Calculated properties

According to LDA, LaZrCo2SiGe in No. 10 (superlattice, 1/1 stacking) has a density of states within about 0.4 eV of the Fermi level of 0.697 states/eV per atom. According to HSE06, BaYLiAg in No. 139 has a density of states within about 0.4 eV of the Fermi level of 0.808 states/eV per atom, a shear modulus (Hill average) of 13.14 GPa, a Young's modulus (Hill average) of 33.61 GPa, a highest zone-centre vibration of the computed cell of 293.4 cm⁻¹, an energy of mixing from BaYAg2 and BaYLi2 in the P4/mmm structure of -17.64 meV/atom and a Poisson's ratio (Hill average) of 0.279. At the BEEF-vdW level, TiV2Ir in F-43m shows a density of states within about 0.4 eV of the Fermi level of 0.865 states/eV per atom. At the HSE06 level, Ti4GeN2 in Cmcm shows a density of states within about 0.4 eV of the Fermi level of 0.357 states/eV per atom. According to rVV10, C26H12Cl4GaSe14 in No. 11 (remark: doubtful: the average over energy may be far from the value at the Fermi level itself, and can even change the other way) has a density of states within about 0.4 eV of the Fermi level of 0.057 states/eV per atom. According to HSE03, HfZr2CrC4 in P-1 (C2/m order) has a density of states within about 0.4 eV of the Fermi level of 0.209 states/eV per atom, a spin polarisation near the Fermi level of 51.32 % and a largest spin moment on one atom of 2.439 μB. According to GGA-PBEsol, a neutral Bi vacancy (site 1 of 2) in La8SiBi5 in I-4 (28-atom cell) has a density of states within about 0.4 eV of the Fermi level of 0.990 states/eV per atom. At the r²SCAN+rVV10 level, Ti2ZrMoSe8 in No. 12 shows a density of states within about 0.4 eV of the Fermi level of 0.308 states/eV per atom, a spin polarisation near the Fermi level of 50.56 % and a largest spin moment on one atom of 1.598 μB. At the HSE06 level, ZrNb2CN2 in No. 164 shows a density of states within about 0.4 eV of the Fermi level of 0.307 states/eV per atom. At the HISS level, Nb2MoN3 in No. 187 shows a density of states within about 0.4 eV of the Fermi level of 0.302 states/eV per atom. According to BEEF-vdW, neutral O at an interstitial site (O_{i}) in TaAu2Cu in No. 123 (supercell of 32 atoms) has a density of states within about 0.4 eV of the Fermi level of 0.556 states/eV per atom. According to HSE06, a Sr-for-La substitution (SrLa) (12-fold site) in MgLaSn2 in No. 121 (1 in every 8 substituted) has a density of states within about 0.4 eV of the Fermi level of 0.250 states/eV per atom. At the BEEF-vdW level, Y4SeS3 in No. 65 shows a density of states within about 0.4 eV of the Fermi level of 0.429 states/eV per atom. According to WC, Mg2Au4AlGa in No. 164 (superlattice, 1/1 stacking) has a density of states within about 0.4 eV of the Fermi level of 0.223 states/eV per atom. According to r²SCAN, TaW2Mo5 in No. 139 has a density of states within about 0.4 eV of the Fermi level of 0.458 states/eV per atom. At the GGA-PBEsol level, Sc4Mo4B5C in No. 1 shows a density of states within about 0.4 eV of the Fermi level of 0.482 states/eV per atom, a highest zone-centre vibration of the computed cell of 686.4 cm⁻¹ and an energy of mixing from Sc2Mo2C3 and Sc2Mo2B3 in the C2/m structure of 9.777 meV/atom. According to GGA-PBEsol, CaMg2Zn3 in No. 123 has a density of states within about 0.4 eV of the Fermi level of 0.386 states/eV per atom. According to r²SCAN+SOC, Y2PTe in No. 166 has a density of states within about 0.4 eV of the Fermi level of 0.347 states/eV per atom. According to GGA-PBEsol, Y8BTe4S3 in No. 166 has a density of states within about 0.4 eV of the Fermi level of 0.326 states/eV per atom. At the r²SCAN level, Ti2CrCN2 in No. 42 (P = 12 GPa) shows a density of states within about 0.4 eV of the Fermi level of 0.255 states/eV per atom and a largest spin moment on one atom of 2.208 μB. At the optB86b-vdW level, NbHf5C6 in P-3m1 shows a density of states within about 0.4 eV of the Fermi level of 0.210 states/eV per atom. At the AM05 level, a Mn-for-Mg substitution (MnMg) (next to 5 Au, 3 In and 6 Mg) in Mg4Au3In in No. 166 (25% Mn-doped) shows a density of states within about 0.4 eV of the Fermi level of 0.376 states/eV per atom, a spin polarisation near the Fermi level of -19.46 %, a net spin moment of the cell of 3.753 μB and a largest spin moment on one atom of 3.864 μB. According to optB88-vdW, W has a density of states within about 0.4 eV of the Fermi level of 0.552 states/eV per atom. According to optB88-vdW, Mg5Pt20Zn13Sn2 in No. 1 (dopants far apart) has a density of states within about 0.4 eV of the Fermi level of 0.224 states/eV per atom.